Calculated properties

compound & space group & method & remark & formation energy [eV/atom] \\
\hline
orthorhombic ZrTiGe₄ & Amm2 & rMS-RPBEl & doubtful: it includes the strain energy of another functional's geometry & -0.57 \\
TiRuRhGa & F-43m & r²SCAN & - & -0.90 \\